DFT results

K$_{2}$SnAs$_{2}$S$_{6}$ (#147); r2SCAN+rVV10; bulk elastic modulus: 35 GPa
Y$_{4}$PdGa$_{12}$ (#229); r2SCAN; real relative permittivity (n² − k²) at 633 nm: -5.3; imaginary relative permittivity (2nk) at 633 nm: 29
YCrW$_{2}$O$_{8}$ (#13); r2SCAN+U (remark: without LO-TO splitting); highest Γ-point phonon frequency: 789 cm^-1
CrTeI (P21/m); HSE06; calculated band-gap energy: 1.5 eV